compound, symmetry, case, theory, remark, result
orthorhombic ordered In0.2Al0.8Sb, "Imm2, No. 44", point defect Sb_In, HSE06, further charges may be stable, transition level above valence band (+2/+1) 0.37 eV; transition level below conduction band (+2/+1) 1.23 eV; transition level above valence band (+1/0) 0.75 eV; transition level below conduction band (+1/0) 0.85 eV; transition level above valence band (0/-2) 1.58 eV; transition level below conduction band (0/-2) 0.02 eV
monoclinic Ca4LaO(BO3)3, "Cm, No. 8", point defect Zr_La, DD-RSH-CAM, -, transition level above valence band (-2/-3) 7.55 eV; transition level below conduction band (-2/-3) 0.51 eV